In$_{2}$Li$_{2}$SiSe$_{6}$ (Cc, monoclinic), indium on the lithium site, position 4a, x/a = 0.21, y/b = 0.3, z/c = 0.67; r2SCAN+rVV10 with HSE06 band edges (remark: further charges may be stable); number of unpaired electrons per defect of charge +2: 0.00; number of unpaired electrons per defect of charge +1: 1; number of unpaired electrons per defect of charge 0: 0.00
Re$_{2}$CoBa$_{4}$O$_{12}$ (R$\bar{3}$m, rhombohedral), T = 600 K; r2SCAN+U; a-axis κ$_{ph}$ within one 100 nm crystallite: 1.8 W m⁻¹ K⁻¹; lattice thermal conductivity along the b axis within a single 100 nm grain: 1.8 W m⁻¹ K⁻¹; lattice thermal conductivity along the c axis within a single 100 nm grain: 1.3 W m⁻¹ K⁻¹
SnBi$_{4}$S$_{7}$ (P$\bar{3}$m1, trigonal); r2SCAN+rVV10; effective mass of electrons: 0.27 m_0
Fm-3m Pt(111) on Pnma YAlO3(100); r2SCAN+rVV10; minimum atom–atom distance between film and substrate: 2.07 Å; interfacial dipole shift: 1.37 eV